Mg1 S2 Zn1 [No. 115] by PBEsol → conventional cell volume 83.36 Å³, number of formula units Z 1, volume per atom 20.84 Å³